Simulation summary

According to r²SCAN, Sc2Ba3O6 [I4/mmm] (300 K) has a lattice thermal conductivity (a) of 5.0 W/(m K), a lattice thermal conductivity (b) of 5.0 W/(m K) and a lattice thermal conductivity (c) of 3.3 W/(m K).

According to r²SCAN, CoY6S4 [Cmcm] has a magnetisation of 0.054 T and a spin polarisation at Fermi level of 3 %.

According to r²SCAN, Ga12RhHo4 [Im-3m] has a bulk modulus of 92 GPa.

According to r²SCAN, Cu2CoAl3 [P4/mmm] has a formation energy of -0.36 eV per atom.

According to r2SCAN+SOC, electrons in Sr4SbNTe [Cmcm] (remark: The undoped crystal's own electrons and holes change the coefficient by 10 μV/K or more up to 10¹⁸ per cm³ at 900 K, and the second set's often at heavier doping and lower temperature too. Those values hang on the gap, and on giving electrons and holes the same relaxation time. r2SCAN usually makes a gap too narrow. HSE06 gives these bands a gap of 1.09 eV) has a highest power factor over relaxation time (300 K) of 2.8 ×10¹⁰ W/(m K² s), a highest power factor over relaxation time (600 K) of 7.5 ×10¹⁰ W/(m K² s) and a highest power factor over relaxation time (900 K) of 13 ×10¹⁰ W/(m K² s).

At the r²SCAN level, IrTl3F6 [Immm] shows a mean Bader charge (Tl) of 0.88 e, a mean Bader charge (Ir) of 1.69 e and a mean Bader charge (F) of -0.72 e.

At the r²SCAN level, AlFeSc [Amm2] shows a states at the Fermi level per eV per atom of its element (Sc 3d) of 0.44, a states at the Fermi level per eV per atom of its element (Fe 3d) of 0.41 and a states at the Fermi level per eV per atom of its element (Al 3p) of 0.21.

According to optB88-vdW, barium boride [Pm-3m] has a shear modulus (Hill average) of 130.3 GPa, a Young's modulus (Hill average) of 300.5 GPa, an elastic constant C11 of 373.2 GPa, an elastic constant C12 of 30.02 GPa, an elastic constant C44 of 108.2 GPa and a Poisson's ratio (Hill average) of 0.153. Measurements on it find a Young's modulus of 385 GPa (CaB6 type).

According to HSE06, Ti-site Al in TiMg6O8 [Fm-3m] (remark: further charges may be stable) has a transition level above valence band (0/-1) of 0.77 eV and a transition level below conduction band (0/-1) of 4.70 eV.

According to r2SCAN+SOC, electrons in Tl3VS4 [I-43m] has a Seebeck coefficient at 600 K (doping 1e+18 per cm³) of -791 μV/K, a Seebeck coefficient at 600 K (doping 1e+19 per cm³) of -593 μV/K, a Seebeck coefficient at 600 K (doping 1e+20 per cm³) of -395 μV/K and a Seebeck coefficient at 600 K (doping 1e+21 per cm³) of -199 μV/K.

According to r²SCAN, InCo3B [Pm-3m] has a mean Bader charge (Co) of -0.01 e, a mean Bader charge (In) of 0.57 e and a mean Bader charge (B) of -0.53 e.

At the r2SCAN+rVV10 with HSE06 band edges level, antisite Te on the Hg sublattice in Zn2HgTe3 [Cc] (at the chemical potential limit most favorable to the defect) shows a formation energy with Fermi level at valence band top (charge +2) of 1.31 eV, a formation energy with Fermi level at valence band top (charge +1) of 1.39 eV, a formation energy with Fermi level at valence band top (charge 0) of 1.79 eV, a formation energy with Fermi level at valence band top (charge -1) of 2.88 eV and a formation energy with Fermi level at valence band top (charge -2) of 4.03 eV.

At the r2SCAN shifted to the HSE06 gap level, PuBi2Ba3O9 [P-3m1] shows a calculated onset above band gap of 0.17 eV, an onset of direct absorption at 10 per μm of 1.64 eV, a direct absorption at 589 nm of 26 per μm and an efficiency of an ideal solar cell 0.5 μm thick by direct absorption of 24.8 %.

According to r2SCAN shifted to the HSE06 gap, ZrLi2TeO6 [R3] has an onset of direct absorption at 1 per μm of 5.25 eV, a calculated onset above band gap of 0.39 eV, an onset of direct absorption at 10 per μm of 5.57 eV, a direct absorption at 589 nm of 0.00 per μm and an efficiency of an ideal solar cell 0.5 μm thick by direct absorption of 0.0 %.

At the r²SCAN level, HfAlAcCaO6 [P2_1] shows a net magnetic moment of 0.00 μB per atom.

According to r²SCAN, Ga2Sr8P [C2/m] has an energy above hull of 61 meV/atom, a cohesive energy of 2.55 eV/atom and a density of 3.03 g/cm³.

At the MS2 level, InCdSbSe [R3m] (remark: doubtful: it includes the strain energy of another functional's geometry) shows a formation energy of -0.30 eV per atom.

At the r2SCAN with HSE06 band edges level, Zn-site Cr in GaZnAgS3 [Cm] (at the chemical potential limit most favorable to the defect) shows a formation energy with Fermi level in mid gap of 1.28 eV.

According to r²SCAN, Ru2Ca2O7 [Ima2] (300 K) has a lattice thermal conductivity within one 100 nm grain (a) of 2.0 W/(m K), a lattice thermal conductivity within one 100 nm grain (b) of 1.6 W/(m K) and a lattice thermal conductivity within one 100 nm grain (c) of 1.8 W/(m K).

According to HSE06, HfTl2Br2I4 [C2/m] has a formation energy of -1.14 eV per atom.

According to r²SCAN, NbNi5 [F-43m] has a wavelength (dip in reflectance) of 580 nm and a reflectance (dip in reflectance) of 57 %.

According to r2SCAN+rVV10, AgSb2Te3 [Immm] has an interband ε2 (3 eV) of 7.9 and an interband ε2 (5 eV) of 2.8.

According to HSE06+SOC, InGeTe3 [P-31m] has a undoped conductivity over relaxation time (a, 600 K) of 0.0028 ×10¹⁸ per Ω m s, a undoped conductivity over relaxation time (a, 900 K) of 0.071 ×10¹⁸ per Ω m s, a undoped conductivity over relaxation time (c, 600 K) of 0.0019 ×10¹⁸ per Ω m s and a undoped conductivity over relaxation time (c, 900 K) of 0.061 ×10¹⁸ per Ω m s.

At the HSE06 level, Al-site Pb (next to 1 Al and 11 Cu) in Al3Cu8 [C2/m] (x_Pb = 11.1%) shows a density of states within about 0.4 eV of the Fermi level of 0.214 states/eV per atom.

At the r2SCAN with HSE06 band edges level, Te-site N in Sr2TeF2 [I4/mmm] (at the chemical potential limit most favorable to the defect) shows a formation energy with Fermi level at valence band top (charge +3) of 1.27 eV, a formation energy with Fermi level at valence band top (charge 0) of 2.66 eV and a formation energy with Fermi level at valence band top (charge -1) of 4.36 eV.

According to r2SCAN+U, FeIn2AlO6 [R3] has a bulk modulus of 188 GPa.

According to r2SCAN+rVV10, RbF·2H2O [Pmc2_1] has a mean electron effective mass of 0.54 electron masses.

At the r2SCAN+rVV10 level, CeNaKBr6 [P4_2nm] shows an energy above hull of 41 meV/atom, a cohesive energy of 3.50 eV/atom and a density of 3.47 g/cm³.

At the r2SCAN+SOC level, conduction electrons in Ag5AsO4F2 [Amm2] (remark: The undoped crystal's own electrons and holes change the coefficient by 10 μV/K or more up to 10¹⁹ per cm³ at 300 K, up to 10¹⁹ at 600 K and up to 10²⁰ at 900 K, and the second set's often at heavier doping and lower temperature too. Those values hang on the gap, and on giving electrons and holes the same relaxation time. r2SCAN usually makes a gap too narrow. HSE06 gives these bands a gap of 1.15 eV) shows a highest power factor over relaxation time (300 K) of 2.2 ×10¹⁰ W/(m K² s), a highest power factor over relaxation time (600 K) of 6.0 ×10¹⁰ W/(m K² s) and a highest power factor over relaxation time (900 K) of 11 ×10¹⁰ W/(m K² s).

According to optPBE-vdW, ZnCdGe2Sb4 [I-4] has a volume of 31.6 Å³ per atom.

At the HSE06 level, Ra2NaO6Br [Fm-3m] ((001)-plane biaxial strain: -1%) shows a lowest optical phonon at the zone centre (negative if imaginary) of 90.49 cm⁻¹.

At the r²SCAN level, Zn5Pd6Mg [Cmmm] shows a states at the Fermi level per eV per atom of its element (Pd 4d) of 0.099 and a states at the Fermi level per eV per atom of its element (Zn 3d) of 0.006.